{"formula": "RbMgBO3", "sg": "P21/c", "xc": "r2SCAN", "conventional cell volume [Å³]": 360.2, "number of atoms in the cell": 24, "volume per atom [Å³]": 15.01}
{"formula": "ThNiPH", "sg": "P4/nmm", "xc": "r2SCAN", "conventional cell volume (Z = 2) [Å³]": 115.4}
{"formula": "Mg3BN3", "sg": "P4/mmm", "xc": "r2SCAN", "conventional cell volume (Z = 1) [Å³]": 74.63}
{"formula": "MoGaB", "sg": "Cmcm", "xc": "r2SCAN", "conventional cell volume [Å³]": 139.2, "number of formula units Z": 4}
{"formula": "YRe2SiB", "sg": "Cmcm", "xc": "MACE-MPA-0 (machine-learned potential)", "conventional cell volume (20 atoms) [Å³]": 324.9}
{"formula": "Sn4P2S", "sg": "R-3m", "xc": "r2SCAN+rVV10", "conventional cell volume (hexagonal axes) [Å³]": 495.6, "number of formula units Z": 3}
{"formula": "ZnMn3O7·3H2O", "sg": "R-3", "xc": "r2SCAN+U+rVV10", "conventional cell volume (hexagonal axes) [Å³]": 1001, "number of formula units Z": 6}
{"formula": "LiYbBi", "sg": "Pnma", "xc": "r2SCAN+rVV10", "conventional cell volume [Å³]": 296.5, "number of atoms in the cell": 12}
{"formula": "YSi", "sg": "P21/m", "xc": "r2SCAN", "conventional cell volume [Å³]": 86.91, "number of formula units Z": 2}
{"formula": "WRuCo2", "sg": "I-4m2", "xc": "PET-OMat-S (machine-learned potential)", "conventional cell volume [Å³]": 101.9, "number of atoms in the cell": 8}
{"formula": "NiMnCl4", "sg": "Imma", "xc": "PBE", "conventional cell volume (24 atoms) [Å³]": 543.1}
{"formula": "ZnCdAl2Cl8", "sg": "P1", "xc": "r2SCAN+rVV10", "conventional cell volume (12 atoms) [Å³]": 309.1}
{"formula": "Li2PrSb2", "sg": "P4/nmm", "xc": "r2SCAN+rVV10", "conventional cell volume [Å³]": 233.1, "number of formula units Z": 2, "volume per atom [Å³]": 23.31}
{"formula": "Nb2ReTe6", "sg": "C2/m", "xc": "r2SCAN+D3(BJ)", "conventional cell volume [Å³]": 475.1, "number of atoms in the cell": 18}
{"formula": "SrTcO3", "sg": "Cmc21", "xc": "r2SCAN", "conventional cell volume [Å³]": 1007, "number of formula units Z": 16, "volume per atom [Å³]": 12.59}
{"formula": "hexagonal antiperovskite Ba3NBi", "xc": "MACE-MPA-0 (machine-learned potential)", "conventional cell volume [Å³]": 358.4, "number of atoms in the cell": 10, "volume per atom [Å³]": 35.84}
{"formula": "AgNO3", "sg": "Pnma", "xc": "PBEsol", "conventional cell volume [Å³]": 269.8, "number of atoms in the cell": 20}
{"formula": "AgTiS2", "sg": "R3m", "xc": "PBEsol", "conventional cell volume (hexagonal axes, 12 atoms) [Å³]": 203.5}
{"formula": "Tl6WO12", "sg": "R-3", "xc": "SCAN+rVV10", "conventional cell volume (hexagonal axes, Z = 3) [Å³]": 771.4}
{"formula": "TlNaCdSnS4", "sg": "I-4", "xc": "LDA", "remark": "doubtful: it relaxed to a cell whose proportions differ from the given one's by over 8%", "conventional cell volume [Å³]": 391.1, "number of formula units Z": 2, "volume per atom [Å³]": 24.44}
{"formula": "LuAsO4", "sg": "P4/nbm", "xc": "MACE-MPA-0 (machine-learned potential)", "conventional cell volume [Å³]": 137.4, "number of formula units Z": 2}
{"formula": "Ti2ZrCN2", "sg": "I4/mmm", "xc": "PBEsol", "conventional cell volume (12 atoms) [Å³]": 126.5, "volume per atom [Å³]": 10.54}
{"formula": "CrMoN3F3", "sg": "Cm", "xc": "rev-vdW-DF2", "conventional cell volume (16 atoms) [Å³]": 233.6}
{"formula": "Hg3SnTe2F6", "sg": "P-3m1", "xc": "r2SCAN+rVV10", "conventional cell volume [Å³]": 251.8, "number of formula units Z": 1}
{"formula": "Ta3Co2Ga3", "sg": "P-62m", "xc": "r2SCAN", "conventional cell volume [Å³]": 119.1, "number of atoms in the cell": 8}
{"formula": "cubic BAs", "xc": "LDA", "conventional cell volume (8 atoms) [Å³]": 107.0}
{"formula": "Gd2W3O12", "sg": "C2/c", "xc": "r2SCAN", "conventional cell volume (68 atoms) [Å³]": 943.8}
{"formula": "V3Nb2C5", "sg": "I4/mmm", "xc": "PBE", "conventional cell volume [Å³]": 200.6, "number of formula units Z": 2, "volume per atom [Å³]": 10.03}
{"formula": "cubic SrSnO3", "sg": "Pm-3m", "xc": "r2SCAN", "conventional cell volume (Z = 1) [Å³]": 66.90, "volume per atom [Å³]": 13.38}
{"formula": "antifluorite Na2S", "sg": "Fm-3m", "xc": "PBEsol", "conventional cell volume (Z = 4) [Å³]": 275.2, "volume per atom [Å³]": 22.93}
{"formula": "MgPbGe2N4", "sg": "Cm", "xc": "CHGNet 0.3.0+D3(BJ) (machine-learned potential)", "conventional cell volume (16 atoms) [Å³]": 217.6}
{"formula": "AgCuSc2Se4", "sg": "I-42m", "xc": "AM05", "conventional cell volume (Z = 2) [Å³]": 403.7}